According to AM05, a neutral Si-on-Se antisite (site 2 of 2) in Y4SiSe3 [I4/mmm] (32-atom cell, from the pure elements) (remark: doubtful: it includes the strain energy of another functional's geometry) has a defect formation energy of 1.85 eV. At the r²SCAN+rVV10 level, a neutral P vacancy in Ba6As3P [P21/c] (P-rich) (remark: Another defect let the crystal relax to a form that is 10 meV per atom lower, so the crystal is unstable at 0 K) shows a defect formation energy of 3.03 eV. According to hybrid DFT (HSE06), neutral Te on the Zr site (Te$_{Zr}$) in Zr$_2$N$_2$Te [#164] (30-atom host supercell, chemical potentials taken from the elemental phases) (remark: doubtful: it includes the strain energy of another functional's geometry) has a defect formation energy of 6.84 eV. At the r²SCAN+U level, a neutral vacant O site (Va$_{O}$) in BiFe(BO$_3$)$_2$ [#148] (O-rich limit) shows a defect formation energy of 3.74 eV. At the r²SCAN+D3(BJ) level, a neutral Al vacancy (site 4 of 4) in YSc3Al4N8 [Cm] (48-atom cell, from the pure elements) shows a defect formation energy of 7.97 eV. According to rVV10, the neutral Cr self-interstitial (Cr$_{i}$) in CuInCrS$_4$ [#74] (28-atom host supercell, chemical potentials taken from the elemental phases) (remark: doubtful: it includes the strain energy of another functional's geometry) has a defect formation energy of -0.76 eV. According to r²SCAN+rVV10, a neutral vacant Ag site (Va$_{Ag}$) in AgC$_6$F$_5$ [#63] (Ag-rich limit) has a defect formation energy of 1.69 eV. At the rMS-RPBEl level, neutral N at an interstitial site (N$_{i}$) in CaYTeSe [#160] (28-atom host supercell, chemical potentials taken from the elemental phases) (remark: doubtful: it includes the strain energy of another functional's geometry) shows a defect formation energy of -1.11 eV. At the r²SCAN-L level, neutral Ar at an interstitial site (Ar$_{i}$) in Zr$_3$WN$_6$ [#36] (40-atom host supercell, chemical potentials taken from the elemental phases) (remark: doubtful: it includes the strain energy of another functional's geometry) shows a defect formation energy of 7.96 eV. At the DFT (r2SCAN) level, a neutral vacant Zr site (Va$_{Zr}$) (site 1 of 2) in Zr$_4$Ti$_3$N$_7$ [#2] (28-atom host supercell, chemical potentials taken from the elemental phases) shows a defect formation energy of 2.72 eV. At the r²SCAN+rVV10 level, a neutral vacant Sb site (Va$_{Sb}$) in BaSb$_2$Te$_4$ [#63] (Sb-rich limit) shows a defect formation energy of 1.21 eV. At the hybrid DFT (HSE06) level, neutral Mg on the P site (Mg$_{P}$) in SrMgPd$_5$P$_2$ [#123] (36-atom host supercell, chemical potentials taken from the elemental phases) (remark: doubtful: it includes the strain energy of another functional's geometry) shows a defect formation energy of 1.45 eV. At the DFT (r2SCAN) level, a neutral vacant Ga site (Va$_{Ga}$) in ordered LiGa$_{0.5}$Al$_{0.5}$O$_2$ [#10] (Ga-rich limit) shows a defect formation energy of 9.31 eV. At the optPBE-vdW level, a neutral vacant Cu site (Va$_{Cu}$) (next to 8 Al, 5 Cu and 1 Mn) in MnCu$_3$Al$_4$ [#123] (32-atom host supercell, chemical potentials taken from the elemental phases) (remark: doubtful: it includes the strain energy of another functional's geometry) shows a defect formation energy of -0.02 eV. According to r²SCAN+SOC, a neutral vacant Ta site (Va$_{Ta}$) in Ta$_2$Ru$_3$In [#123] (24-atom host supercell, chemical potentials taken from the elemental phases) has a defect formation energy of 1.72 eV. According to r²SCAN+D3(BJ), neutral Li at an interstitial site (Li$_{i}$) in AuInTe$_2$ [#60] (32-atom host supercell, chemical potentials taken from the elemental phases) (remark: doubtful) has a defect formation energy of -0.63 eV. According to TM, a neutral vacant Hf site (Va$_{Hf}$) (site 3 of 4) in ordered HfS$_{0.75}$Se$_{0.75}$Te$_{0.5}$ [#156] (36-atom host supercell, chemical potentials taken from the elemental phases) (remark: doubtful: it includes the strain energy of another functional's geometry) has a defect formation energy of 4.51 eV. At the r²SCAN+rVV10 level, a neutral vacant Au site (Va$_{Au}$) in tetragonal double perovskite Cs$_2$AgAuCl$_6$ (Au-rich limit) shows a defect formation energy of 1.99 eV. At the DFT (LDA) level, a neutral vacant Tl site (Va$_{Tl}$) in LiTl$_2$GaF$_6$ [#164] (30-atom host supercell, chemical potentials taken from the elemental phases) (remark: doubtful: it includes the strain energy of another functional's geometry) shows a defect formation energy of 2.67 eV. At the DFT (r2SCAN) level, a neutral vacant N site (Va$_{N}$) in ScZrN$_2$ [#123] (N-rich limit) shows a defect formation energy of 4.25 eV. According to N12, neutral C at an interstitial site (C$_{i}$) in HfZr$_2$Ti$_3$N$_6$ [#10] (24-atom host supercell, chemical potentials taken from the elemental phases) (remark: doubtful: it includes the strain energy of another functional's geometry) has a defect formation energy of 3.25 eV. At the SevenNet-l3i5 (machine-learned potential) level, a neutral vacant Al site (Va$_{Al}$) (next to 12 Al) in NiAl$_7$ [#225] (64-atom supercell, Al-rich conditions) shows a defect formation energy of -0.25 eV. At the mBEEF level, neutral Sn on the Br site (Sn$_{Br}$) in La$_5$Sn$_3$Br [#193] (36-atom host supercell, chemical potentials taken from the elemental phases) (remark: doubtful: it includes the strain energy of another functional's geometry) shows a defect formation energy of 2.57 eV. According to DFT (PBEsol), a neutral Co vacancy in MgLa2CoC [P4/mmm] (30-atom cell, from the pure elements) has a defect formation energy of 3.37 eV.